First-principles data

Boltzmann equation in r2SCAN+rVV10 run on Cd7Sr6K2Ge39 (R3), temperature: 300 finished: directionally averaged lattice thermal conductivity κL at room temperature from the r2SCAN phonon BTE = 0.44 W/m·K, worst-direction phonon thermal conductivity kph at room temperature (Boltzmann transport, r2SCAN) = 0.44 W/m·K, ratio of maximum to minimum directional lattice thermal conductivity at room temperature from the Boltzmann transport equation with the r2SCAN functional = 1.02, average frequency-normalised phonon broadening at room temperature from r2SCAN including dispersion interactions = 3.5 %, wave-like tunneling fraction of the lattice thermal conductivity at room temperature from r2SCAN with van der Waals corrections = 53 %